Computed values

C10H2N4O8Pb3 (C2/c) | r2SCAN+rVV10 | average atomic basin volume of lead from Bader analysis: 24.0 Å^3 | average atomic basin volume of carbon from Bader analysis: 7.0 Å^3 | average atomic basin volume of oxygen from Bader analysis: 15.4 Å^3 | average atomic basin volume of nitrogen from Bader analysis: 13.9 Å^3 | average atomic basin volume of hydrogen from Bader analysis: 6.9 Å^3
Mg3Ru2IrSn3 intermetallic (P-62m) | r²SCAN | average atomic basin volume of magnesium from Bader analysis: 5.5 Å^3 | average atomic basin volume of ruthenium from Bader analysis: 22.9 Å^3 | average atomic basin volume of iridium from Bader analysis: 29.0 Å^3 | average atomic basin volume of tin from Bader analysis: 22.0 Å^3
La3Mg3IrPt2 intermetallic (P-62m) | r²SCAN | average atomic basin volume of lanthanum from Bader analysis: 23.1 Å^3 | average atomic basin volume of magnesium from Bader analysis: 7.9 Å^3 | average atomic basin volume of iridium from Bader analysis: 44.5 Å^3 | average atomic basin volume of platinum from Bader analysis: 36.1 Å^3
rubidium aluminum titanium oxide (RbAlTi3O8) (Cm) | r²SCAN | average atomic basin volume of rubidium from Bader analysis: 21.3 Å^3 | average atomic basin volume of aluminum from Bader analysis: 3.3 Å^3 | average atomic basin volume of titanium from Bader analysis: 6.8 Å^3 | average atomic basin volume of oxygen from Bader analysis: 13.0 Å^3
C19H11Cl2N3O2S (P-1) | r2SCAN+rVV10 | average atomic basin volume of carbon from Bader analysis: 9.7 Å^3 | average atomic basin volume of hydrogen from Bader analysis: 5.8 Å^3 | average atomic basin volume of oxygen from Bader analysis: 18.2 Å^3 | average atomic basin volume of nitrogen from Bader analysis: 13.0 Å^3 | average atomic basin volume of sulfur from Bader analysis: 25.4 Å^3 | average atomic basin volume of chlorine from Bader analysis: 30.3 Å^3
CaFe5As3 (P21/m) | r²SCAN | average atomic basin volume of calcium from Bader analysis: 12.3 Å^3 | average atomic basin volume of iron from Bader analysis: 12.5 Å^3 | average atomic basin volume of arsenic from Bader analysis: 20.5 Å^3
Cu7Ag intermetallic (Cmmm) | r²SCAN | average atomic basin volume of copper from Bader analysis: 11.8 Å^3 | average atomic basin volume of silver from Bader analysis: 15.2 Å^3
Cs3PbBi2 intermetallic (Ibam) | r2SCAN+rVV10 | average atomic basin volume of cesium from Bader analysis: 45.0 Å^3 | average atomic basin volume of lead from Bader analysis: 33.9 Å^3 | average atomic basin volume of bismuth from Bader analysis: 61.9 Å^3
CuRuO(AsO4) (P-1) | r²SCAN | average atomic basin volume of copper from Bader analysis: 10.4 Å^3 | average atomic basin volume of ruthenium from Bader analysis: 11.5 Å^3 | average atomic basin volume of arsenic from Bader analysis: 7.6 Å^3 | average atomic basin volume of oxygen from Bader analysis: 11.9 Å^3
zirconium niobium sulfide (ZrNb4S8) (P63/mmc) | r²SCAN | average atomic basin volume of zirconium from Bader analysis: 12.9 Å^3 | average atomic basin volume of niobium from Bader analysis: 13.4 Å^3 | average atomic basin volume of sulfur from Bader analysis: 23.0 Å^3
La12Co5Pd intermetallic (C2/m) | r2SCAN+rVV10 | average atomic basin volume of lanthanum from Bader analysis: 32.7 Å^3 | average atomic basin volume of cobalt from Bader analysis: 24.7 Å^3 | average atomic basin volume of palladium from Bader analysis: 31.3 Å^3
Mn13Al4Sb2Si2O28 (C2/m) | r2SCAN+U | average atomic basin volume of manganese from Bader analysis: 10.7 Å^3 | average atomic basin volume of aluminum from Bader analysis: 3.5 Å^3 | average atomic basin volume of antimony from Bader analysis: 9.0 Å^3 | average atomic basin volume of silicon from Bader analysis: 2.8 Å^3 | average atomic basin volume of oxygen from Bader analysis: 14.1 Å^3
Na2NpTi2S6 (C2/m) | r²SCAN | average atomic basin volume of sodium from Bader analysis: 9.4 Å^3 | average atomic basin volume of neptunium from Bader analysis: 18.9 Å^3 | average atomic basin volume of titanium from Bader analysis: 9.7 Å^3 | average atomic basin volume of sulfur from Bader analysis: 30.0 Å^3
FeCu3 (P4/mmm) | r²SCAN | average atomic basin volume of iron from Bader analysis: 11.5 Å^3 | average atomic basin volume of copper from Bader analysis: 11.7 Å^3
bismuth nickel indium oxide (Bi2NiInO6) (Pc) | r2SCAN+U | average atomic basin volume of bismuth from Bader analysis: 16.3 Å^3 | average atomic basin volume of nickel from Bader analysis: 8.9 Å^3 | average atomic basin volume of indium from Bader analysis: 11.5 Å^3 | average atomic basin volume of oxygen from Bader analysis: 12.5 Å^3
Y3N2S (P63/mmc) | r²SCAN | average atomic basin volume of yttrium from Bader analysis: 13.9 Å^3 | average atomic basin volume of nitrogen from Bader analysis: 16.9 Å^3 | average atomic basin volume of sulfur from Bader analysis: 25.1 Å^3